Q: What does PET-OMAD-S (machine-learned potential) give for calcium selenogallate (CaGa2Se4) (I-4, No. 82)?
A: The unit-cell volume (Z = 2) is 356.1 Å³.

Task: estimate the PET-OMAD-S (machine-learned potential) result for LiRhIn2 (Fm-3m).
Answer: unit-cell volume 265.1 Å³ and number of atoms in the cell 16

Task: estimate the PET-OMat-S (machine-learned potential) result for Zr4LiAlC2 (P-6m2).
Answer: unit-cell volume (8 atoms) 144.6 Å³ and volume per atom 18.08 Å³

Q: What does optB86b-vdW give for Hf2PdNi3Al2 (P-4m2, No. 115)?
A: The unit-cell volume (Z = 1) is 116.0 Å³.

Task: estimate the r2SCAN+D3(BJ) result for La2InGaO6 (R-3, No. 148).
Answer: unit-cell volume (hexagonal axes) 383.7 Å³ and number of atoms in the cell 30

Q: What does PBEsol give for bcc iron (Im-3m, No. 229)?
A: The unit-cell volume is 21.81 Å³ and the number of atoms in the cell is 2.

Task: estimate the r²SCAN result for CsLaGe2O6 (P4/mmm, No. 123).
Answer: unit-cell volume 119.7 Å³, number of atoms in the cell 10 and volume per atom 11.97 Å³

Task: estimate the PET-OMat-S (machine-learned potential) result for LaAgCdP2 (P3m1).
Answer: unit-cell volume 113.5 Å³ and number of formula units Z 1

Task: estimate the EAM (force field) result for Ti6CoCu (I4/mmm, No. 139).
Answer: unit-cell volume (16 atoms) 257.9 Å³ and volume per atom 16.12 Å³

Q: What does PBE give for B1 scandium antimonide?
A: The unit-cell volume is 204.3 Å³, the number of atoms in the cell is 8 and the volume per atom is 25.54 Å³.

Q: What does SG4 give for ZnAlInSiN4 (I-4, No. 82)?
A: The unit-cell volume (Z = 2) is 182.2 Å³.

Task: estimate the PET-OMat-S (machine-learned potential) result for Mn2ZnAl (P4/mmm, No. 123).
Answer: unit-cell volume 53.32 Å³, number of atoms in the cell 4 and volume per atom 13.33 Å³

Task: estimate the HSEsol result for NiRh7Pd2 (C2) (remark: doubtful).
Answer: unit-cell volume 274.7 Å³ and number of atoms in the cell 20

Task: estimate the MACE-MPA-0 (machine-learned potential) result for Hf4AlNbC6 (C2, No. 5).
Answer: unit-cell volume 289.6 Å³ and number of formula units Z 2

Task: estimate the PET-MAD-S 1.6 (machine-learned potential) result for SrAg2Si2 (I4/mmm, No. 139).
Answer: unit-cell volume (10 atoms) 202.3 Å³ and volume per atom 20.23 Å³

Q: What does r²SCAN give for Cr5Ga2Si (I4/mcm, No. 140)?
A: The unit-cell volume is 448.6 Å³ and the number of atoms in the cell is 32.